In1 Pd2 Sb1 (P-6m2) by DFT (PBEsol) -> D(E) averaged from about 0.4 eV below to about 0.4 eV above E$_F$ 0.470 states/eV per atom